{"formula": "Pb5SnSe3Te3", "sg": "No. 156", "xc": "GGA-PBEsol", "cell volume (12 atoms) [Å³]": 365.6, "volume per atom [Å³]": 30.46}
{"formula": "CaCoRh2B2", "sg": "No. 65", "xc": "r²SCAN", "cell volume (Z = 2) [Å³]": 146.4}